Calculated properties

We ran r2SCAN+rVV10 on Ba2AlS4 in P21/m and found that its avg. Bader charge (Ba) is 1.50 e, its avg. Bader charge (Al) is 2.32 e and its avg. Bader charge (S) is -1.33 e.

When Gd4GaSbS9 in Aea2, No. 41 is calculated with r²SCAN, the avg. Bader charge (Gd) is 1.95 e, the avg. Bader charge (Ga) is 1.34 e, the avg. Bader charge (Sb) is 1.23 e and the avg. Bader charge (S) is -1.15 e.